formula; space group; theory; remark; result
VIrSi; Pnma, #62; r2SCAN; -; "C11 295 GPa; C12 115 GPa; C13 132 GPa; C22 381 GPa; C23 163 GPa; C33 441 GPa"
LaRhPdSnSb; P4/nmm, #129; r2SCAN; -; "C11 156 GPa; C12 65.3 GPa; C13 98.2 GPa; C33 150 GPa; C44 46.8 GPa; C66 40.8 GPa"
Ti3FeIr2Ga2Al; Amm2, #38; r2SCAN; -; "C44 82.5 GPa; C55 84.0 GPa; C66 79.5 GPa"
CrNb3S6; P6322, #182; r2SCAN; -; "C11 213 GPa; C12 54.9 GPa; C13 38.5 GPa; C33 139 GPa; C44 69.4 GPa"
Rb2Ga2P2S9; Pmn21, #31; r²SCAN+rVV10 and r²SCAN; -; "C44 6.4 GPa; C55 3.3 GPa; C66 3.6 GPa"
Mn2F7; P-1, #2; r²SCAN+U+rVV10; -; "C44 11.5 GPa; C55 13.8 GPa; C66 6.2 GPa; C14 -2.1 GPa; C15 7.3 GPa; C16 4.4 GPa"
TlTaS3; Pnma, #62; r2SCAN; -; "C11 39.2 GPa; C12 19.1 GPa; C13 28.3 GPa; C22 121 GPa; C23 15.7 GPa; C33 41.1 GPa"
ScMn6Ga6; Imm2; r2SCAN; -; "C44 61.8 GPa; C55 58.7 GPa; C66 63.0 GPa"
Sc8Ga2Sn; C2/m, #12; r2SCAN; -; "C11 103 GPa; C12 49.8 GPa; C13 41.5 GPa; C22 109 GPa; C23 46.1 GPa; C33 141 GPa"
V3Ru2Pt3; Immm; r2SCAN; -; "C44 179 GPa; C55 137 GPa; C66 168 GPa"
BaMg9In3; C2/m, #12; r2SCAN; -; C46 0.6 GPa
Ti3NiAl3Si2; P-62m, #189; r2SCAN; -; "C11 238 GPa; C12 95.7 GPa; C13 105 GPa; C33 194 GPa; C44 114 GPa"
K2AgPS4; P-1, #2; r²SCAN+rVV10; -; "C45 2.1 GPa; C46 -2.5 GPa; C56 1.0 GPa"
SrHo2S4; Pnma; r2SCAN; -; "C44 43.3 GPa; C55 27.9 GPa; C66 32.8 GPa"
YB12H12; C2/c, #15; r2SCAN; elastically unstable; C46 -0.8 GPa
Cu5ZnIn2; P4/mmm; r2SCAN; -; "C11 189 GPa; C12 57.4 GPa; C13 120 GPa; C33 127 GPa; C44 64.5 GPa; C66 5.4 GPa"
Hf2Ga2Al; Fdd2, #43; r2SCAN; -; "C11 258 GPa; C12 76.1 GPa; C13 59.5 GPa; C22 214 GPa; C23 89.3 GPa; C33 249 GPa"
ordered Hf0.5Zr0.5Rh; Cmcm, #63; r2SCAN; -; "C44 97.7 GPa; C55 77.3 GPa; C66 48.1 GPa"
ordered SrZnGe0.5Si0.5; P-6m2, #187; r2SCAN; -; "C11 134 GPa; C12 20.8 GPa; C13 27.3 GPa; C33 74.7 GPa; C44 37.0 GPa"
NiV2Te2O10; P-1; r²SCAN+U; -; "C44 62.9 GPa; C55 59.4 GPa; C66 46.9 GPa; C14 14.9 GPa; C15 0.2 GPa; C16 -0.8 GPa"
MgFePd6; P4/mmm, #123; r2SCAN; -; "C11 197 GPa; C12 143 GPa; C13 142 GPa; C33 198 GPa; C44 81.7 GPa; C66 79.6 GPa"
La2PdZn3; Pmm2; r2SCAN; -; "C44 16.3 GPa; C55 15.0 GPa; C66 14.8 GPa"
Pt3Zn5; Cmmm, #65; r2SCAN; -; "C44 41.5 GPa; C55 87.6 GPa; C66 74.1 GPa"
Mg4AgSn; C2/c, #15; r2SCAN; -; C46 -2.3 GPa
TaNb2Te6; C2/m, #12; r²SCAN+rVV10; -; "C44 32.7 GPa; C55 21.1 GPa; C66 33.5 GPa; C15 2.1 GPa; C25 6.5 GPa; C35 23.6 GPa"
FePtAl; Cmcm, #63; r2SCAN; -; "C11 226 GPa; C12 143 GPa; C13 186 GPa; C22 293 GPa; C23 102 GPa; C33 296 GPa"
Y2CrO5; Pnma, #62; r²SCAN+U; -; "C44 93.4 GPa; C55 61.1 GPa; C66 73.2 GPa"
PdPt2Se4; Fd-3m, #227; r2SCAN; -; "C11 140 GPa; C12 87.8 GPa; C44 32.0 GPa"
Cu2MgV2O8; P21/c, #14; r2SCAN; -; C46 1.3 GPa
ZrO2; Pbca, #61; r2SCAN; -; "C11 233 GPa; C12 163 GPa; C13 112 GPa; C22 268 GPa; C23 176 GPa; C33 262 GPa"
BiRhTiO6; P312, #149; r2SCAN; -; "C11 222 GPa; C12 71.0 GPa; C13 69.7 GPa; C33 143 GPa; C44 92.5 GPa; C15 4.0 GPa"
C20H12FeN8Pd; P-1, #2; r²SCAN+rVV10; -; "C44 2.6 GPa; C55 6.0 GPa; C66 52.6 GPa; C14 -2.4 GPa; C15 7.3 GPa; C16 -2.7 GPa"